First-principles data

compound, space group, functional, K0 [GPa]
SrCaMgP2, P3m1, r²SCAN, 50
Hf4Rh3Cu, I4/mmm, r²SCAN, 160
Cr3PdP4, Pm, r²SCAN, 98
Al2Tl2TeSe3, P3m1, MACE-MPA-0 (machine-learned potential), 37
Sr3Rh2O6, R-3c, r²SCAN, 126
Mg2CoRh5B2, P4/mbm, r²SCAN, 199
YPt3B2, P6/mmm, MACE-MPA-0 (machine-learned potential), 215
Ti2PtPdIn2, P-6m2, PBEsol, 150
W3OsC4, P-6m2, r²SCAN, 408
Ga3Al2N4Sb, R3m, SevenNet-l3i5 (machine-learned potential), 106
C2H6Ag2N12, C2/c, r2SCAN+rVV10, 27
ScNb2Mn9, C2/m, r²SCAN, 80